Calculated properties

formula & symmetry & method & remark & result \\
\hline
LaNNiZn & P4/nmm, no. 129 & DFT-r2SCAN & - & absorption cross section per unit volume of a small sphere in water from 400 to 700 nm 23 μm²/μm³; absorption cross section per unit volume of a small sphere in water from 700 to 1350 nm 6.5 μm²/μm³ \\
BaSrGaGeN & P21/m & r²SCAN + spin-orbit coupling & The undoped crystal's own electrons and holes change the coefficient by 10 μV/K or more up to 10¹⁹ per cm³ at 300 K, up to 10²⁰ at 600 K and up to 10²⁰ at 900 K, and the second set's often at heavier doping and lower temperature too. Those values hang on the gap, and on giving electrons and holes the same relaxation time. r2SCAN usually makes a gap too narrow. HSE06 gives these bands a gap of 0.37 eV & undoped Seebeck coefficient along the third-best conducting direction at 300 K -174 μV/K; undoped Seebeck coefficient along the third-best conducting direction at 600 K -176 μV/K; undoped Seebeck coefficient along the third-best conducting direction at 900 K -182 μV/K \\